Computed values

r2SCAN gives Nb2CoB2 (space group Immm) a bulk elastic modulus of 260 GPa.
r2SCAN predicts that MgS2O7 (space group P-1) has a bulk elastic modulus of 37 GPa.